Crystal & Space group & Case & Functional & Remark & Result \\
\hline
ruthenium oxide (RuO$_3$) & P6$_3$22, No. 182 & (11-20)-oriented surface, 9.4 Å film & PBEsol+DMFT & - & Sommerfeld coefficient 5.064 mJ/(mol K²) \\
amorphous Ni$_{45}$Hf$_{31}$P$_{24}$ & - & - & DFT-r2SCAN & a learned potential made the glass & density of states N(E$_F$) 0.50 per eV per atom; bare Sommerfeld coefficient 1.4 ×10⁻⁴ k_B/K per atom \\